DFT results

With r2SCAN+rVV10, we obtain for cesium beryllium chromium chloride (Cs2BeCrCl6) (P-1, #2) a density of 3.24 g/cm³, an energy above competing phases of 8 meV/atom and a cohesive energy of 3.66 eV/atom. Calculations on the Pr-Mn-Co compound PrMnCo4 (P63/mmc, #194) with r²SCAN yield a density of 7.98 g/cm³ and a states at Fermi level of 0.54 per eV per atom. With r2SCAN+rVV10, we obtain for cesium nickel oxide (Cs2NiO2) (I4/mmm, #139) a density of 4.65 g/cm³, an energy above competing phases of -30 meV/atom and a cohesive energy of 3.78 eV/atom. Calculations on K4BaTe3 (I4/mcm) with GGA-PBE yield a density of 3.42 g/cm³, an energy above competing phases of 95 meV/atom and a cohesive energy of 2.71 eV/atom. With r²SCAN, we obtain for MoB2 (molybdenum diboride) (P-6m2, #187) a density of 7.19 g/cm³, an energy above competing phases of 36 meV/atom, a cohesive energy of 6.42 eV/atom and a states at Fermi level of 0.25 per eV per atom. Measurements on MoB2 (AlB2 type, P6/mmm) find a density of 7780 kg/m³. Measurements on MoB2 (phase not stated) find a cohesive energy of 446.1 kcal/mol (derived from formation enthalpy at 298 K). Calculations on TiOF (titanium(III) oxyfluoride) (P4/mmm, #123) with r²SCAN yield a density of 4.29 g/cm³, a cohesive energy of 6.18 eV/atom and a states at Fermi level of 0.382 per eV per atom. In the lab, TiOF (rutile, P42/mnm) shows a density of 4.22 g/cm³ (X-ray density, X-ray cell). With GGA-PBEsol, we obtain for the Mo-Rh compound Mo3Rh (P-6m2, #187) a density of 10.85 g/cm³, a mean distance to the nearest neighbour of 2.711 Å, a lattice constant a of 2.739 Å, a lattice constant c of 9.202 Å and a mean distance from the Mo site to its 12 nearest neighbours of 2.781 Å. Calculations on Ag1 Cl6 Kr2 Sb1 (Fm-3m, #225) with r²SCAN yield a density of 3.65 g/cm³ and a cohesive energy of 1.89 eV/atom. Calculations on InGaS3 (R3m) with r2SCAN+rVV10 yield a density of 4.24 g/cm³, an energy above competing phases of 138 meV/atom and a cohesive energy of 3.65 eV/atom. Calculations on cubic Laves phase HfCr2 with GGA-PBE yield a density of 10.52 g/cm³, an energy above competing phases of -84 meV/atom, a cohesive energy of 4.98 eV/atom and a states at Fermi level of 0.57 per eV per atom. Experimentally, HfCr2 (C14, P63/mmc) has a density of 10.2 g/cm³. With r²SCAN, we obtain for Li2HgB2 (R-3m) a density of 6.06 g/cm³, an energy above competing phases of 97 meV/atom, a cohesive energy of 3.42 eV/atom and a states at Fermi level of 0.21 per eV per atom. With r2SCAN+U, we obtain for iron chromium oxide (FeCr2O7) (C2, #5) a density of 3.30 g/cm³.